DFT results

## K3Sb (space group P63/mmc)
derived from r2SCAN and from the RPA on the volume (on r2SCAN's orbitals) results
relative shrinkage in the random-phase approximation (RPA): 2.2 %